First-principles data

Within r2SCAN+rVV10, NaMoAsS (R3m, No. 160) is found to have a conventional cell volume (hexagonal axes, Z = 3) of 215.6 Å³. Within DFT-PBEsol, the gallium aluminum arsenide GaAlAs₂ (Cm, No. 8) is found to have a cell volume V of 367.8 Å³, a number of formula units Z of 4 and a volume per atom of 22.99 Å³. Within DFT-r2SCAN, YCoZn₄ intermetallic (F-43m, No. 216) is found to have a volume of the conventional unit cell of 372.2 Å³ and a number of atoms in the cell of 24. Within DFT-PBE, wurtzite AlAs is found to have a cell volume (Z = 2) of 94.34 Å³. WC-type VN (P-6m2, No. 187) was studied in DFT-PBEsol, where its unit cell volume (2 atoms) equals 16.87 Å³ and its volume per atom equals 8.433 Å³. In₇GaAsSb₇ (Cm, No. 8) was studied in DFT-PBEsol, where its volume of the conventional unit cell equals 1055 Å³, its number of formula units Z equals 2 and its volume per atom equals 32.96 Å³. Within DFT-HSE06, HgZn2S3 (Cm) is found to have a volume of the conventional unit cell of 262.3 Å³ and a number of atoms in the cell of 12. Within DFT-r2SCAN, Sc2Ni4Al3 (Cmce) is found to have a cell volume (Z = 4) of 515.9 Å³.